DFT results

compound, space group, functional, altermagnetic (AM) stabilisation energy ΔE = min(E_non-AM) − min(E_AM) [meV per magnetic atom]
CaYMnZrO6, Cc, r2SCAN, -70.9
MnGe2O6, P42/mnm, r2SCAN, -5.3